1. Sc8O [P-3m1, no. 164]: r²SCAN conventional cell volume (Z = 1) 196.3 Å³
2. Ag5Cd4 [I4/mmm, no. 139]: SevenNet-0 (machine-learned potential) conventional cell volume 350.5 Å³, number of atoms in the cell 18
3. Zn2Cu2Pd [R-3m, no. 166]: PET-OMat-S (machine-learned potential) volume of the unit cell (hexagonal axes, 15 atoms) 201.7 Å³
4. nickel monosilicide (NiSi) [Pmmn, no. 59]: BEEF-vdW unit cell volume 46.88 Å³, number of atoms in the cell 4
5. Zn2CrNi3O8 [R-3m]: PBE+U cell volume (hexagonal axes) 439.7 Å³, number of atoms in the cell 42, volume per atom 10.47 Å³
6. Hg5S3Se2 [C2]: Stillinger-Weber (force field) unit-cell volume (20 atoms) 525.6 Å³
7. Au6PdCoMn [Cm, no. 8]: MACE-MPA-0 (machine-learned potential) conventional cell volume (Z = 2) 301.7 Å³, volume per atom 16.76 Å³
8. Ti2NiS4 [C2/m, no. 12]: GGA-PBE volume of the unit cell (Z = 2) 225.5 Å³
9. Mn7SiO12 [I41/acd, no. 142]: HSEsol unit cell volume (160 atoms) 1621 Å³
10. NbCrIr6 [P4/mmm]: GGA-PBEsol cell volume (8 atoms) 112.8 Å³
11. PZT 50/50 (Pb2ZrTiO6) [P4mm, no. 99]: SevenNet-l3i5 (machine-learned potential) unit cell volume 143.8 Å³, number of atoms in the cell 10
12. Zn2Pt2Pd5 [Cc, no. 9]: r²SCAN unit cell volume 528.8 Å³, number of atoms in the cell 36
13. AlNiCrTi [F-43m, no. 216]: DFT-LDA unit cell volume 197.9 Å³, number of atoms in the cell 16
14. PtEuGe [P213, no. 198]: r²SCAN unit cell volume (Z = 4) 278.8 Å³
15. Zn3Rb2GeAs4 [C222, no. 21]: PET-OMat-S (machine-learned potential) conventional cell volume 518.8 Å³, number of formula units Z 2
16. MnPd8 [I4/mmm]: r²SCAN volume of the conventional unit cell 268.7 Å³, number of formula units Z 2